Calculated properties

compound	symmetry	method	calculated direct gap Eg^dir [eV]	calculated Eg (with SOC) [eV]
Cs3KAs2O5	Cm	HSE06	3.78	3.78
ordered Mg0.25Hg0.75Se	I-42m	r2SCAN+rVV10	0.30	0.21